{"compound": "Pd-Hg compound Pd2Hg5", "space_group": "Ibam, No. 72", "method": "DFT-r2SCAN", "unit-cell volume [Å³]": 568.7, "number of atoms in the cell": 28}
{"compound": "Rb4SeTe", "space_group": "P4/mmm, No. 123", "method": "DFT-PBEsol", "unit-cell volume [Å³]": 275.4, "number of formula units Z": 1}
{"compound": "BiSb3As4Se4", "space_group": "Cm, No. 8", "method": "rev-vdW-DF2", "unit-cell volume (Z = 2) [Å³]": 652.0, "volume per atom [Å³]": 27.17}
{"compound": "cuprite-type Au2O", "method": "DFT (LDA)", "unit-cell volume (Z = 2) [Å³]": 102.4, "volume per atom [Å³]": 17.07}
{"compound": "EuC2 (europium carbide)", "space_group": "I4/mmm, No. 139", "method": "DFT-HSE06", "unit-cell volume (Z = 2) [Å³]": 109.9}
{"compound": "Pb2TiSnO6", "space_group": "Amm2", "method": "DFT-PBE", "unit-cell volume (Z = 2) [Å³]": 278.0, "volume per atom [Å³]": 13.90}
{"compound": "K6U5O15(AsO4)2", "space_group": "P21/c", "method": "DFT-r2SCAN", "unit-cell volume (Z = 2) [Å³]": 1207}
{"compound": "Zn2P2Se6", "space_group": "R-3, No. 148", "method": "HSEsol", "unit-cell volume (hexagonal axes, 30 atoms) [Å³]": 692.7}